{"compound": "Au₅Pd₆Te", "space_group": "Immm, orthorhombic", "method": "r2SCAN", "tellurium 5p occupation number per atom": 3.8, "normalized first moment of the occupied Te 5p projected density of states about EF [eV]": -5.54}
{"compound": "Pd₅Ba₂P", "space_group": "I4mm, tetragonal", "method": "r2SCAN", "barium 5p occupation number per atom": 6.0, "normalized first moment of the occupied Ba 5p projected density of states about EF [eV]": -13.44, "palladium 4d occupation number per atom": 9.5, "normalized first moment of the occupied Pd 4d projected density of states about EF [eV]": -2.68, "phosphorus 3p occupation number per atom": 3.8, "normalized first moment of the occupied P 3p projected density of states about EF [eV]": -3.97}
{"compound": "Al₄PtRuNi₂", "space_group": "R3̄m, rhombohedral", "method": "r2SCAN", "aluminum 3p occupation number per atom": 2.2, "normalized first moment of the occupied Al 3p projected density of states about EF [eV]": -4.65}
{"compound": "TcC3O3Cl", "space_group": "I-43m", "method": "r2SCAN+rVV10", "technetium 4d occupation number per atom": 6.0, "centre of gravity of the occupied Tc 4d states with respect to the top of the valence band [eV]": -1.74, "carbon 2p occupation number per atom": 2.1, "centre of gravity of the occupied C 2p states with respect to the top of the valence band [eV]": -5.25, "oxygen 2p occupation number per atom": 4.4, "centre of gravity of the occupied O 2p states with respect to the top of the valence band [eV]": -5.43}
{"compound": "Cs₄Th₂P₆S₁₈", "space_group": "P1̄, triclinic", "method": "r2SCAN+rVV10", "cesium 5p occupation number per atom": 6.0, "centre of gravity of the occupied Cs 5p states with respect to the top of the valence band [eV]": -7.26, "thorium 6d occupation number per atom": 2.2, "thorium 5f occupation number per atom": 0.6, "centre of gravity of the occupied Th 5f states with respect to the top of the valence band [eV]": -1.38, "phosphorus 3p occupation number per atom": 2.9}
{"compound": "Rh₉LaCa₂", "space_group": "R3̄m, rhombohedral", "method": "r2SCAN", "lanthanum 5d occupation number per atom": 2.1, "normalized first moment of the occupied La 5d projected density of states about EF [eV]": -2.62, "lanthanum 4f occupation number per atom": 0.2, "normalized first moment of the occupied La 4f projected density of states about EF [eV]": -1.74, "rhodium 4d occupation number per atom": 8.3, "normalized first moment of the occupied Rh 4d projected density of states about EF [eV]": -2.36}
{"compound": "Al₄Ti₈C₃O", "space_group": "P3̄m1, trigonal", "method": "r2SCAN", "oxygen 2p occupation number per atom": 4.9, "normalized first moment of the occupied O 2p projected density of states about EF [eV]": -7.71}
{"compound": "Mn3Cr2V(PO4)6", "space_group": "P1", "method": "r2SCAN+U", "manganese 3d occupation number per atom": 5.0, "centre of gravity of the occupied Mn 3d states with respect to the top of the valence band [eV]": -3.67, "chromium 3d occupation number per atom": 4.0, "centre of gravity of the occupied Cr 3d states with respect to the top of the valence band [eV]": -4.02, "vanadium 3d occupation number per atom": 2.9, "centre of gravity of the occupied V 3d states with respect to the top of the valence band [eV]": -4.34}